First-principles data

formula & symmetry & system & theory & result & measured \\
\hline
CSi$_3$ & P$\bar{6}$m2, No. 187 & (0001) plane strained biaxially by +0.75% & PET-OMat-S (machine-learned potential) & lowest q = 0 optical phonon frequency ν$_{opt}$ (minus sign if imaginary) -31.92 cm-1 & - \\
pseudowollastonite-type SrSiO$_3$ & - & (001) plane strained biaxially by +2.4% & DFT (PBEsol) & lowest q = 0 optical phonon frequency ν$_{opt}$ (minus sign if imaginary) 80.37 cm-1; relative permittivity ε$_r$ (electronic contribution, averaged over directions) 2.782; static refractive index n(0) averaged over directions 1.668 & unstrained SrSiO3 (C2/c): refractive index 1.599 (at 589 nm, in the basal plane) \\
HgBr$_3$ & C2, No. 5 & - & DFT (PBEsol) & lowest q = 0 optical phonon frequency ν$_{opt}$ (minus sign if imaginary) 13.88 cm-1 & - \\
Ba$_3$SrTa$_2$O$_9$ & P$\bar{3}$m1, No. 164 & (10$\bar{1}$0) plane strained biaxially by -1.2% & HISS & lowest q = 0 optical phonon frequency ν$_{opt}$ (minus sign if imaginary) -97.72 cm-1 & - \\
AuCu$_4$ & I4/m, No. 87 & - & HISS & lowest q = 0 optical phonon frequency ν$_{opt}$ (minus sign if imaginary) 113.6 cm-1 & - \\
ordered W$_{1.5}$Mo$_{1.5}$Rh & P$\bar{4}$m2, No. 115 & - & PET-OMat-S (machine-learned potential) & lowest q = 0 optical phonon frequency ν$_{opt}$ (minus sign if imaginary) 92.75 cm-1 & - \\
SnGeSi$_2$O$_8$ & Pm, No. 6 & - & rigid-ion Morse (force field) & lowest q = 0 optical phonon frequency ν$_{opt}$ (minus sign if imaginary) -99.73 cm-1 & - \\
Fr2K6Te3Se & Fmm2 & - & DFT (PBEsol) & lowest q = 0 optical phonon frequency ν$_{opt}$ (minus sign if imaginary) 26.43 cm-1; relative permittivity ε$_r$ (electronic contribution, averaged over directions) 3.688; static refractive index n(0) averaged over directions 1.920 & - \\
WMo4 & C2/m & - & EAM (force field) & lowest q = 0 optical phonon frequency ν$_{opt}$ (minus sign if imaginary) 133.5 cm-1 & - \\
ordered BeTe$_{0.75}$Se$_{0.25}$ & Amm2, No. 38 & - & r2SCAN+D3(BJ)-ATM & lowest q = 0 optical phonon frequency ν$_{opt}$ (minus sign if imaginary) 24.21 cm-1; relative permittivity ε$_r$ (electronic contribution, averaged over directions) 6.328; static refractive index n(0) averaged over directions 2.515 & - \\
W$_4$C$_3$ & Cmmm, No. 65 & - & PET-MAD-S 1.6 (machine-learned potential) & lowest q = 0 optical phonon frequency ν$_{opt}$ (minus sign if imaginary) 95.63 cm-1 & - \\
ordered Zn$_{0.4}$Hg$_{0.6}$Te & I$\bar{4}$m2, No. 119 & - & r2SCAN meta-GGA & lowest q = 0 optical phonon frequency ν$_{opt}$ (minus sign if imaginary) 17.00 cm-1 & - \\
Y$_2$Ge$_2$O$_7$ & C2/m, No. 12 & (001) plane strained biaxially by +1% & HSE06 hybrid DFT & lowest q = 0 optical phonon frequency ν$_{opt}$ (minus sign if imaginary) 59.98 cm-1 & - \\
Lu$_2$IClBr$_4$ & P1, No. 1 & - & HSE06+D3(BJ) & lowest q = 0 optical phonon frequency ν$_{opt}$ (minus sign if imaginary) 41.84 cm-1 & - \\
Zn$_4$AsPN$_6$ & Cm, No. 8 & - & r2SCAN meta-GGA & lowest q = 0 optical phonon frequency ν$_{opt}$ (minus sign if imaginary) 126.9 cm-1 & - \\
AuCuAl$_2$Se$_4$ & I$\bar{4}$, No. 82 & applied [100]–[001] shear of +1.12% & SevenNet-0 (machine-learned potential) & lowest q = 0 optical phonon frequency ν$_{opt}$ (minus sign if imaginary) 18.81 cm-1 & - \\